DFT results

crystal; space group; functional; result
SrMg4Ge3; P4/mmm; r2SCAN; unit-cell volume (8 atoms) 180.6 Å³
double perovskite barium magnesium tungstate; -; r2SCAN+D3; "unit-cell volume 528.4 Å³; number of atoms in the cell 40"
GaAlSbBi; Cm, No. 8; PET-MAD-S 1.6 (machine-learned potential); "unit-cell volume 245.8 Å³; number of formula units Z 2; volume per atom 30.72 Å³"
LiAgBa2F6; Fm-3m; PBE; unit-cell volume (Z = 4) 617.1 Å³
SnSrTl₂Te₄; I-42m, No. 121; rev-vdW-DF2; "unit-cell volume (16 atoms) 555.8 Å³; volume per atom 34.74 Å³"
InZrCN; P4/mmm; PBE; unit-cell volume (Z = 1) 52.96 Å³
Ta₄Ba₅O₁₅; P-3m1, No. 164; revPBE; "unit-cell volume 361.2 Å³; number of formula units Z 1"
magnesium monoxide; F-43m, No. 216; r2SCAN; unit-cell volume (8 atoms) 94.66 Å³